compound & symmetry & functional & remark & result \\
\hline
cubic titanium dioxide & Fm-3m, cubic & DFT-LDA & - & conventional cell volume 106.2 Å³; number of atoms in the cell 12 \\
PtVO4 & I41md & r²SCAN & - & conventional cell volume (24 atoms) 248.2 Å³ \\
GaNbO4 & C2/m & r²SCAN & - & conventional cell volume 298.6 Å³; number of atoms in the cell 24 \\
LaHg3Al intermetallic & I4mm, tetragonal & DFT-LDA & - & conventional cell volume (Z = 2) 228.5 Å³ \\
Ca2Pt2Zn & Immm & r²SCAN+SOC & - & conventional cell volume (Z = 2) 207.8 Å³ \\
lithium silver gallium oxide LiAg2Ga3O6 & C2/m, monoclinic & PBEsol+D3(BJ) & - & conventional cell volume (24 atoms) 274.0 Å³; volume per atom 11.42 Å³ \\
Al4N3P & P-43m, cubic & r²SCAN+D3(BJ)-ATM & - & conventional cell volume (Z = 1) 100.0 Å³; volume per atom 12.50 Å³ \\
beta-ytterbium borate & - & r²SCAN & - & conventional cell volume (hexagonal axes) 342.3 Å³; number of formula units Z 6; volume per atom 11.41 Å³ \\
C8H6O2 & P2_1/c, monoclinic & r²SCAN+rVV10 & - & conventional cell volume 311.3 Å³; number of formula units Z 2 \\
yttrium aluminum tin silicide Y2AlSnSi2 & C2/m, monoclinic & PET-OMat-S (machine-learned potential) & - & conventional cell volume (12 atoms) 255.2 Å³ \\
Al4SnSiSe2 & I-4, tetragonal & r²SCAN-L & - & conventional cell volume 399.9 Å³; number of formula units Z 2 \\
lithium scandium manganese oxide LiScMn2O4 & P4/mmm, tetragonal & GGA-PBE & not the ground state & conventional cell volume (8 atoms) 84.84 Å³ \\
MoNb & Fd-3m & DFT-LDA & - & conventional cell volume 255.4 Å³; number of atoms in the cell 16; volume per atom 15.96 Å³ \\
lanthanum bismuth selenide La3BiSe3 & C2/m, monoclinic & GAM & - & conventional cell volume 1094 Å³; number of atoms in the cell 28 \\
TiSi4C5 & R3m, rhombohedral & PET-MAD-S 1.6+D3(BJ) (machine-learned potential) & - & conventional cell volume (hexagonal axes, 30 atoms) 322.8 Å³ \\
BaSrAg2Sb2 & P-3m1 & PET-OMAD-S (machine-learned potential) & - & conventional cell volume 173.0 Å³; number of formula units Z 1; volume per atom 28.84 Å³ \\
YScAu intermetallic & Pnma, orthorhombic & r²SCAN & - & conventional cell volume (12 atoms) 285.2 Å³ \\
barium titanium ruthenium oxide Ba2TiRuO6 & Fm-3m, cubic & AM05 & - & conventional cell volume (Z = 4) 501.9 Å³ \\
BaSrGe2O6 & P4/mmm, tetragonal & GGA-PBE & - & conventional cell volume 119.6 Å³; number of atoms in the cell 10 \\
CaHfO3 & P63/mmc & r²SCAN & - & conventional cell volume 419.6 Å³; number of formula units Z 6; volume per atom 13.99 Å³ \\
Co2Cu3Al2 intermetallic & C2/m, monoclinic & MACE-MPA-0 (machine-learned potential) & - & conventional cell volume (Z = 2) 168.2 Å³ \\
C26H12F2N2O4 & P2_1/c, monoclinic & rVV10 & doubtful: the cell isn't fully relaxed & conventional cell volume (Z = 2) 925.7 Å³ \\
Ca2MnB6O12 & R-3, rhombohedral & PBE+U & - & conventional cell volume (hexagonal axes) 689.8 Å³; number of atoms in the cell 63 \\
BaSrHfSnO6 & F-43m & r²SCAN+rVV10 & - & conventional cell volume (40 atoms) 555.2 Å³ \\
rubidium hafnium nitride RbHf3N4 & P6_3mc, hexagonal & r²SCAN & - & conventional cell volume (16 atoms) 220.2 Å³ \\
Ti3AlIr4Co16 intermetallic & P-43m, cubic & GGA-PBEsol & - & conventional cell volume 280.9 Å³; number of atoms in the cell 24 \\
Rb2NdScSe4 & R-3m & r²SCAN+rVV10 & - & conventional cell volume (hexagonal axes) 719.0 Å³; number of atoms in the cell 24; volume per atom 29.96 Å³ \\
zinc-blende AlP & F-43m & GGA-PBE & - & conventional cell volume 166.9 Å³; number of atoms in the cell 8; volume per atom 20.86 Å³ \\
La6Co2Pd intermetallic & P-31m, trigonal & GGA-PBEsol & - & conventional cell volume 271.8 Å³; number of formula units Z 1 \\
calcium lithium germanide CaLiGe & P6_3/mmc, hexagonal & DFT-LDA & - & conventional cell volume (Z = 2) 120.9 Å³ \\
B2 AuMg & Pm-3m, cubic & GGA-PBE & - & conventional cell volume 36.13 Å³; number of atoms in the cell 2; volume per atom 18.07 Å³ \\
Sc4V3SiO16 & C222, orthorhombic & r²SCAN+U & - & conventional cell volume (Z = 2) 554.4 Å³ \\